First-principles data

Within r²SCAN+rVV10, monoclinic Pb2Cl3F in No. 12 is found to have an electric field gradient (EFG) Vzz at fluorine nuclei of 0.42 ×10²¹ V/m² and an EFG asymmetry (F) of 0.79.

hexagonal LaAlSn in No. 187 was studied in DFT (r2SCAN), where its calculated electronic band gap Eg with SOC included equals 0.00 eV.

Within hybrid DFT (HSE06), As on Sn's site in amorphous SnO2 (remark: this method missed its lab check; a learned potential made the glass) is found to have a site-to-site standard deviation of the vertical transition level (0 → +1) relative to the valence band maximum of 0.26 eV and a site-to-site standard deviation of the vertical transition level (-1 → 0) relative to the valence band maximum of 0.38 eV.

Within r²SCAN+rVV10 with HSE06 band edges, hexagonal Ru7B3 (11-20) on a cubic BAs (110) substrate (remark: this method failed a lab check: a barrier's change between two metals on one substrate) is found to have an n-type SBH of 1.29 eV and a p-type SBH of 0.46 eV.

Within r²SCAN+rVV10, monoclinic AlSbI6 in No. 12 is found to have a mh* (20° from c) of 2.0 m₀, a m*h,b of 3.2 m₀ and an effective hole mass along a direction tilted 20° from the normal to the b–c plane of 5.3 m₀.

Within hybrid DFT (HSE06), tetragonal Ga4AsBi3 in No. 121 (constrained to the Ga4AsSb3 lattice) (remark: without LO-TO splitting) is found to have a highest Γ-point phonon frequency of 262 cm^-1.

tetragonal PrSbTe in No. 129 was studied in r²SCAN+rVV10, where its centroid of the occupied Te 5s PDOS (EF = 0) equals -10.56 eV, its Te 5p electron count per atom (filled states) equals 4.5 and its centroid of the occupied Te 5p PDOS (EF = 0) equals -2.16 eV.

Within DFT (r2SCAN), ErAgSn in P63mc is found to have a resistivity × MFP, worst axis of 129 ×10⁻¹⁶ Ω m².

Within r²SCAN and r²SCAN+rVV10, PBr7 in Pnma is found to have a max. polar LO freq. of 483 cm^-1.

trigonal BaY2Se3 in No. 164 was studied in r²SCAN+rVV10, where its Fermi-level DOS projected onto Ba 5d orbitals (per eV per Ba atom) equals 0.61, its Fermi-level DOS projected onto Y 4d orbitals (per eV per Y atom) equals 0.70 and its Fermi-level DOS projected onto Se 4p orbitals (per eV per Se atom) equals 0.059.

tetragonal Sc2HfSi2 in No. 127 was studied in DFT (r2SCAN), where its resistivity × MFP, worst axis equals 16.2 ×10⁻¹⁶ Ω m² and its current spin polarization equals 11 %.

Within DFT-LDA, monoclinic TlHI2 in No. 15 is found to have a wavenumber of the lowest-lying optical phonon at the Brillouin zone centre (negative if imaginary) of 11.39 cm^-1.

rhombohedral K6PtF12 in No. 148 was studied in hybrid DFT (HSE06), where its calculated single-spin-channel band gap equals 5.16 eV.

Within DFT (r2SCAN), tetragonal Sc2Pd8Te in No. 123 is found to have a DOS(EF) (with SOC) of 0.27 per eV per atom.

Within r²SCAN+rVV10, 8H polytype of CdI2 in No. 156 is found to have a me* in the ab plane of 0.47 m₀ and an electron m* (∥ c) of 3.4 m₀.

orthorhombic Y4As3Te in No. 47 was studied in r²SCAN+rVV10, where its bare plasma frequency ωpl equals 3.64 eV, its r.m.s. Fermi speed equals 7.55 ×10⁵ m/s, its interconnect figure of merit ρλ equals 28.6 ×10⁻¹⁶ Ω m², its minimum unscreened plasma frequency equals 3.31 eV, its highest plasma frequency ωp in any direction equals 3.84 eV and its ρλ product along the best axis equals 26.0 ×10⁻¹⁶ Ω m².

Within HSE06 with spin–orbit coupling, Sr2CaAl2As4 in C2/m is found to have an intrinsic thermopower at 600 K of -239 uV/K and an intrinsic thermopower at 900 K of -180 uV/K.

Within DFT (r2SCAN), tetragonal Sr7Al2Ti4V2As2O17 in No. 139 is found to have a volume of 13.1 A^3/atom.

Within DFT (r2SCAN), tetragonal La4Al3O10 in No. 139 is found to have a T_vis of a 10 nm film of 88 %, a hyperbolic bandwidth of 0.34 eV and a ⟨ε2^inter⟩ (800–2500 nm) of 1.8.

the LiClO2 bilayer was studied in r²SCAN+rVV10, where its work of separation equals 0.286 J/m2, its shear stiffness equals 31.4 GPa/nm and its gap between the layers' outermost nuclei equals 1.29 Å.

Within DFT (r2SCAN), amorphous H40C35Si25 at 1.999 g/cm³ (remark: a learned potential made the glass) is found to have a static relative permittivity of 6.617.

B2 LiTl (110) on orthorhombic LaScO3 (001) was studied in r²SCAN+rVV10 (remark: this method failed a lab check: work of separation), where its work of separation equals 1.23 J/m2.

V2GaN MAX phase (treated as non-magnetic) was studied in DFT (r2SCAN), where its G-modulus equals 107 GPa and its elastic modulus equals 269 GPa.

Within DFT-LDA, orthorhombic Ta2WN3 in No. 38 is found to have a density of electronic states g(E) within roughly 0.2 eV on either side of the Fermi level of 0.348 states/eV per atom.